Calculated properties

LiReSbBi in I4/mmm by PBEsol => unit cell volume (Z = 4) 341.6 Å³, volume per atom 21.35 Å³
BWO in P2$_{1}$2$_{1}$2$_{1}$ by r²SCAN => conventional cell volume 529.2 Å³, number of formula units Z 4
Pt$_{2}$ThO$_{4}$ in I4$_{1}$/a by r2SCAN+rVV10 => unit cell volume (28 atoms) 360.6 Å³
KO$_{3}$Br in R3m by PBEsol => cell volume (hexagonal axes, 15 atoms) 251.6 Å³
FeCrO$_{3}$ in R32 by r2SCAN+U => conventional cell volume (hexagonal axes, 30 atoms) 298.5 Å³, volume per atom 9.950 Å³
CaB$_{2}$S$_{4}$ in Cccm by N12 => unit cell volume (Z = 4) 485.8 Å³
Cd$_{2}$HgMgS$_{4}$ in Pmm2 by r²SCAN => unit cell volume (8 atoms) 198.5 Å³
Ge$_{2}$Te$_{3}$ in R-3m by vdW-DF3-opt2 => unit cell volume (hexagonal axes) 406.8 Å³, number of atoms in the cell 15, volume per atom 27.12 Å³